AlB4Mg [P6/mmm] by r²SCAN -> unit-cell volume (6 atoms) 53.27 Å³
C3In2N6 [Im-3] by r²SCAN -> unit cell volume (Z = 4) 548.7 Å³
Ta (tantalum) [Im-3m] by PBEsol -> cell volume 35.43 Å³, number of atoms in the cell 2
C4H4GaI3N2 [P-1] by r2SCAN+D3(BJ) -> volume of the unit cell 545.3 Å³, number of formula units Z 2